Calculated properties

Formula & Space group & Functional & Remark & Result \\
\hline
cubic perovskite cesium cadmium chloride & - & revPBE+D3(BJ) & - & cell volume 149.9 Å³; number of formula units Z 1; volume per atom 29.98 Å³ \\
PdCuAu$_6$ intermetallic & P4/mmm & r2SCAN & - & volume of the conventional unit cell (Z = 1) 131.8 Å³ \\
HfMgTi$_2$Sb$_2$ (hafnium magnesium titanium antimonide) & I4mm & vdW-DF-C09 & - & cell volume 249.5 Å³; number of atoms in the cell 12 \\
VMoSi$_4$ (vanadium molybdenum silicide) & Cmmm & PBE & - & unit cell volume (Z = 2) 159.0 Å³ \\
hcp holmium & - & r2SCAN & - & cell volume (2 atoms) 63.58 Å³ \\
ZrCuGaAl intermetallic & Pmmm & r2SCAN & - & cell volume (4 atoms) 64.26 Å³ \\
Tm$_5$InGa$_2$ intermetallic & I4/mcm & r2SCAN & - & unit cell volume (Z = 4) 809.9 Å³ \\
Co7AgCuSn3 & Imm2 & HSE06 & - & volume of the unit cell (Z = 2) 361.1 Å³ \\
PtNiIrAl3 & P4mm & r2SCAN & - & unit cell volume (6 atoms) 79.25 Å³ \\
LiAlI$_4$ (lithium tetraiodoaluminate) & I$\bar{4}$ & PET-OMAD-S+D3(BJ) (machine-learned potential) & - & volume of the unit cell 409.1 Å³; number of formula units Z 2; volume per atom 34.09 Å³ \\
LiNbO$_3$ (lithium niobate) & Amm2 & PBE & - & unit cell volume (Z = 2) 126.5 Å³; volume per atom 12.65 Å³ \\
Na$_5$Li$_2$P$_5$O$_{16}$ & Cc & r²SCAN+rVV10 & - & cell volume (112 atoms) 1418 Å³ \\
Ge$_2$BiSbTeSe$_4$ & Cm & PET-MAD-S 1.6 (machine-learned potential) & - & volume of the unit cell (18 atoms) 528.7 Å³; volume per atom 29.37 Å³ \\
BiInS$_2$ (bismuth indium sulfide) & P3m1 & r²SCAN+rVV10 & - & volume of the unit cell (4 atoms) 98.84 Å³ \\
Bi$_3$AsS$_3$ & P2$_1$/m & HISS+SOC & doubtful: it relaxed to a cell whose proportions differ from the given one's by over 8% & conventional cell volume 403.4 Å³; number of formula units Z 2 \\
Sr$_2$MgSb$_2$ (strontium magnesium antimonide) & Cmc2$_1$ & r²SCAN+rVV10 & - & volume of the conventional unit cell 674.8 Å³; number of formula units Z 4 \\
Sr$_2$Ca$_2$Bi$_2$O (strontium calcium bismuth oxide) & I4/mmm & r²SCAN+rVV10 & - & cell volume 396.2 Å³; number of formula units Z 2 \\
Hf$_2$BN & Cmcm & PET-OMat-S (machine-learned potential) & - & unit-cell volume (Z = 4) 197.5 Å³ \\
Hf$_4$InAlN$_2$ (hafnium indium aluminum nitride) & Amm2 & PBEsol & - & unit-cell volume (16 atoms) 253.7 Å³; volume per atom 15.86 Å³ \\
Ru$_2$AlSi (ruthenium aluminum silicide) & P4/mmm & r2SCAN & - & volume of the conventional unit cell 50.85 Å³; number of atoms in the cell 4; volume per atom 12.71 Å³ \\
CdPbS$_2$ (cadmium lead sulfide) & C2/m & rev-vdW-DF2 & - & cell volume 577.3 Å³; number of atoms in the cell 24 \\
hexagonal-diamond germanium & - & PBEsol & - & unit cell volume (4 atoms) 91.15 Å³; volume per atom 22.79 Å³ \\
Tc$_2$Ge (technetium germanide) & I4/mmm & r2SCAN & - & unit cell volume 83.52 Å³; number of atoms in the cell 6 \\
CsRbLa$_2$Th$_2$Ti$_2$O$_{12}$ & P$\bar{4}$ & r2SCAN & - & volume of the unit cell 297.4 Å³; number of atoms in the cell 20; volume per atom 14.87 Å³ \\
In$_5$P$_2$As$_2$Sb & I$\bar{4}$m2 & GFN1-xTB (tight binding) & - & conventional cell volume 571.2 Å³; number of formula units Z 2 \\
Sc$_2$Mn$_4$Zn$_3$C$_3$ (scandium manganese zinc carbide) & C2/c & r2SCAN & - & conventional cell volume 589.0 Å³; number of atoms in the cell 48 \\
Li2Sn3GeTe6 & C2/m & r2SCAN & - & cell volume 674.4 Å³; number of formula units Z 2 \\
Zr$_3$P$_2$S$_3$ & P$\bar{6}$2m & PBEsol & - & unit cell volume (8 atoms) 153.6 Å³ \\
CoCu & P63/mmc & PBEsol & - & volume of the unit cell (Z = 2) 43.38 Å³ \\
LaHO$_2$ & P2$_1$/m & mBEEF & - & unit cell volume 107.4 Å³; number of atoms in the cell 8 \\
SrRhPtGa$_2$ intermetallic & P4/nmm & r2SCAN & - & unit cell volume 193.6 Å³; number of formula units Z 2; volume per atom 19.36 Å³ \\
SrGdF$_5$ (strontium gadolinium fluoride) & P4/mmm & PBEsol & - & cell volume (Z = 1) 92.32 Å³ \\